Computed values

monoclinic CaMn5Cl12 (calcium manganese chloride) in #12 / r2SCAN+U+rVV10 / stiffness matrix element C11: 64.3 GPa / stiffness matrix element C12: 20.9 GPa / stiffness matrix element C13: 10.0 GPa / stiffness matrix element C22: 64.4 GPa / stiffness matrix element C23: 10.0 GPa / stiffness matrix element C33: 24.0 GPa
orthorhombic Rb2CePd3S6 (rubidium cerium palladium sulfide) in #69 / r2SCAN+rVV10 / electron density-of-states effective mass: 11 m_e / effective density of states for electrons at room temperature: 9.8e+20 cm⁻³ / energy separation between the two lowest conduction bands: 0.00 eV / effective mass (holes): 3.6 m_e / m_dh*: 6.7 m_e / valence-band effective DOS at room temperature: 4.3e+20 cm⁻³
rhombohedral LiCNS in #160 / PBEsol / lowest zone-center optical phonon frequency (negative if imaginary): 98.77 1/cm / average ε_∞: 2.583 / static refractive index n(0) averaged over directions: 1.607 / refractive index difference n_e − n_o: 0.342
orthorhombic Ho2ZnS4 (holmium zinc sulfide) in #62 / r2SCAN / Ho 5d PDOS per atom integrated over occupied states: 1.7 / Zn 3d PDOS per atom integrated over occupied states: 10 / occupied Zn 3d band center relative to the valence band maximum: -5.94 eV / S 3p PDOS per atom integrated over occupied states: 4.9 / occupied S 3p band center relative to the valence band maximum: -1.86 eV
Cu2VO3(AsO4) in Cm / Boltzmann equation in r2SCAN+U / mode-averaged phonon linewidth normalized by frequency at room temperature in r2SCAN with a Hubbard U correction: 17.6 %
AuPO4 in C2/c, at 300 K / r2SCAN / frequency at 50% cumulative lattice thermal conductivity: 48 1/cm / frequency at 90% cumulative lattice thermal conductivity: 139 1/cm
alluaudite-type KCu4As3O12 / r2SCAN+U / total magnetic moment per atom: 0.00 Bohr magnetons per atom
La3AuAl3Si2 in P-62m, (10-10) surface, 6.2 Å film / mBEEF / WF: 2.57 eV